[PBEsol] MoGeSi (I4mm, No. 107): unit cell volume = 84.37 Å³, number of atoms in the cell = 6
[r2SCAN] TiSnTe (P4/nmm, No. 129): unit cell volume (Z = 2) = 134.9 Å³
[r2SCAN] RbCdIrBr4Cl2 (C2, No. 5): unit cell volume (18 atoms) = 593.0 Å³
[PBEsol] V4SiSnC2 (P-6m2): unit cell volume = 96.37 Å³, number of atoms in the cell = 8
[PET-OMat-S (machine-learned potential)] D022-TiGa3 (I4/mmm): unit cell volume (Z = 2) = 127.2 Å³, volume per atom = 15.90 Å³
[r2SCAN] Au2CuPd7Sn2 (Cm, No. 8): unit cell volume (Z = 2) = 381.2 Å³, volume per atom = 15.88 Å³
[EAM (force field)] TaCo3 (I4/mmm, No. 139): unit cell volume = 197.6 Å³, number of formula units Z = 4
[r2SCAN] Sc7HfO4N4 (P4/mmm, No. 123): unit cell volume = 178.7 Å³, number of formula units Z = 1, volume per atom = 11.17 Å³
[r²SCAN+rVV10] HgZnS2 (R3m, No. 160): unit cell volume (hexagonal axes) = 267.2 Å³, number of formula units Z = 3
[PET-OMat-S (machine-learned potential)] In4C3N (Pm-3m, No. 221): unit cell volume = 109.6 Å³, number of atoms in the cell = 8
[r2SCAN] Cd4Zn2S3Se3 (C2/m, No. 12): unit cell volume (Z = 2) = 491.1 Å³
[HSE06+D3] Cu3Ge4Te2I7 (P3m1): unit cell volume = 459.8 Å³, number of atoms in the cell = 16